InP, Mn(i) migration, doubly positive, unpaired electrons: 5
functional: RPA+ on HSE06's orbitals
energy barrier for migration in three dimensions: 0.86 eV